First-principles data

- Ba3 Cd1 O9 Re2 (P-3m1): r²SCAN electrons per atom (filled shells, O 2p) 5.0, band centre from the valence band top (filled shells, O 2p) -4.54 eV
- Ho3 O7 Re1 (C2221): r²SCAN electrons per atom (filled shells, Ho 5d) 1.2, band centre from the valence band top (filled shells, Ho 5d) -4.54 eV, electrons per atom (filled shells, Re 5d) 4.3, band centre from the valence band top (filled shells, Re 5d) -4.76 eV, electrons per atom (filled shells, O 2p) 4.9, band centre from the valence band top (filled shells, O 2p) -4.19 eV